- CsAg3SeS (P3m1): r2SCAN+rVV10 K_0 15 GPa
- RbNa₂CaPd₆B₂ (P6/mmm, no. 191): DFT-r2SCAN K_0 65 GPa
- BaLaCl5 (C2/c): r2SCAN+rVV10 K_0 41 GPa
- CdAl2SnSb4 (I-4): r2SCAN+rVV10 K_0 51 GPa
- Hf3TiN (Pm-3m): DFT-r2SCAN K_0 155 GPa
- Mg₄Rh₂Bi₅ (P2/m, no. 10): DFT-r2SCAN K_0 47 GPa
- Nb₆FeAs₂ (P6̄2m, no. 189): DFT-r2SCAN K_0 189 GPa
- PbMn₂I₆ (C2/m, no. 12): rVV10 K_0 19 GPa
- Y₂GaAl₅ (Cmcm, no. 63): DFT-r2SCAN K_0 78 GPa
- Y2C2S (C2/c): DFT-r2SCAN K_0 96 GPa
- CuSiO₃ (Pmc2₁, no. 26): r2SCAN+U K_0 45 GPa
- ZrZn₅ (Cmmm, no. 65): DFT-r2SCAN K_0 101 GPa
- MgZrPtCu (F-43m): DFT-r2SCAN K_0 136 GPa
- Hg₄CdAs₂I₄ (P2₁, no. 4): r2SCAN+rVV10 K_0 28 GPa
- CuAlTiSe4 (I-4): SevenNet-l3i5+D3(BJ) (machine-learned potential) K_0 44 GPa
- RuTeSe (P2₁3, no. 198): r2SCAN+rVV10 K_0 137 GPa
- GaGe₂Bi (R3m, no. 160): DFT-r2SCAN K_0 52 GPa
- Zn₅Al₂S₈ (I4̄m2, no. 119): DFT-r2SCAN K_0 66 GPa
- Sc₅Rh₄In (P4/mmm, no. 123): DFT-r2SCAN K_0 94 GPa
- Ti4CoAu (P4/mmm): MACE-MPA-0 (machine-learned potential) K_0 151 GPa
- As₄S₅ (P2₁/m, no. 11): r2SCAN+rVV10 K_0 14 GPa
- LaMnNi4 (Cmmm): DFT-r2SCAN K_0 128 GPa
- cubic Cs₂AgBiCl₆: revTPSS K_0 25 GPa
- MgCoPtIn (P4/mmm, no. 123), 1 + 1 superlattice: MACE-MPA-0 (machine-learned potential) K_0 117 GPa
- Cd₄HgS₅ (R3m, no. 160): DFT-PBEsol K_0 61 GPa
- Ba₂Pd₃P₃ (Immm, no. 71): DFT-r2SCAN K_0 88 GPa
- Y₂PdAl₆Si₄ (R3̄m, no. 166): DFT-r2SCAN K_0 90 GPa
- Ta₃AsP₆O₂₄ (R3, no. 146): DFT-r2SCAN K_0 55 GPa
- SrCu₄Au₃O₁₂ (Im3̄, no. 204): DFT-r2SCAN K_0 183 GPa
- WSi (P4/nmm, no. 129): DFT-PBEsol K_0 256 GPa
- InSnTe₂ (R3̄m, no. 166): DFT (LDA) K_0 51 GPa
- Ti₆In₂N (I4/mmm, no. 139): DFT-r2SCAN K_0 134 GPa